Simulation summary

| crystal | space group | case | theory | result |
|---|---|---|---|---|
| Fr2KSbH2F4 | I4/mmm | - | HSE06 | lowest q = 0 optical phonon frequency ν_opt (minus sign if imaginary) -165.0 cm-1 |
| monoclinic C₂BiO₃ | C2/m, No. 12 | -1.6% biaxial strain parallel to (100) | rVV10 | lowest q = 0 optical phonon frequency ν_opt (minus sign if imaginary) 35.44 cm-1 |
| tetragonal Zr₅Hg | P4/mmm, No. 123 | - | r2SCAN | lowest q = 0 optical phonon frequency ν_opt (minus sign if imaginary) 55.49 cm-1 |
| SrCu2SiS4 | I-42m | - | PBEsol+D3(BJ) | lowest q = 0 optical phonon frequency ν_opt (minus sign if imaginary) 61.39 cm-1 |
| trigonal Sr₂CaSe₃ | P3̄m1, No. 164 | - | PET-OMAD-S (machine-learned potential) | lowest q = 0 optical phonon frequency ν_opt (minus sign if imaginary) 78.58 cm-1; mean phonon thermal conductivity κ_ph at a temperature of 300 K 7.112 W m⁻¹ K⁻¹; lattice thermal conductivity perpendicular to the c axis at room temperature 7.211 W m⁻¹ K⁻¹; c-axis lattice thermal conductivity at room temperature 6.912 W m⁻¹ K⁻¹; directionally averaged lattice thermal conductivity at room temperature without isotope scattering 7.393 W m⁻¹ K⁻¹ |
| tetragonal CaSc₂Pd₃ | P4/mmm, No. 123 | - | PBEsol | lowest q = 0 optical phonon frequency ν_opt (minus sign if imaginary) 63.80 cm-1 |
| orthorhombic Zr₂PtSi₂ | Immm, No. 71 | - | PET-OMat-S (machine-learned potential) | lowest q = 0 optical phonon frequency ν_opt (minus sign if imaginary) 104.7 cm-1 |
| rhombohedral La₂PtNi₃ | R3̄m, No. 166 | - | PBEsol | lowest q = 0 optical phonon frequency ν_opt (minus sign if imaginary) 78.93 cm-1 |
| Mg2Si | Fm-3m | - | LDA | lowest q = 0 optical phonon frequency ν_opt (minus sign if imaginary) 264.4 cm-1 |
| triclinic AgAl₅ | P1, No. 1 | - | PBEsol | lowest q = 0 optical phonon frequency ν_opt (minus sign if imaginary) 73.41 cm-1 |
| tetragonal CaAgGa₃ | I4̄m2, No. 119 | - | PET-MAD-S 1.6 (machine-learned potential) | lowest q = 0 optical phonon frequency ν_opt (minus sign if imaginary) 59.82 cm-1 |
| orthorhombic TaMoZnPt | Pmmm, No. 47 | - | MACE-MPA-0 (machine-learned potential) | lowest q = 0 optical phonon frequency ν_opt (minus sign if imaginary) 84.32 cm-1 |
| tetragonal MgRh₂NiC | P4/mmm, No. 123 | -0.8% biaxial strain parallel to (110) | r2SCAN | lowest q = 0 optical phonon frequency ν_opt (minus sign if imaginary) 76.70 cm-1 |
| orthorhombic PtBiTe | Pmn2₁, No. 31 | uniaxial strain ε = +2.4% along [001] | HSE06 | lowest q = 0 optical phonon frequency ν_opt (minus sign if imaginary) 54.45 cm-1 |
| tetragonal BaCaSr₄In₂O₂ | I4/mmm, No. 139 | +3.38% [001]/[100] shear strain | PBEsol | lowest q = 0 optical phonon frequency ν_opt (minus sign if imaginary) 11.48 cm-1 |
| tetragonal RbNaCdSnS₄ | I4̄, No. 82 | - | r2SCAN | lowest q = 0 optical phonon frequency ν_opt (minus sign if imaginary) 64.20 cm-1 |